Within r2SCAN+U, Be2NiMnAl2O8 (P21/c) is found to have a unit cell volume (28 atoms) of 237.7 Å³.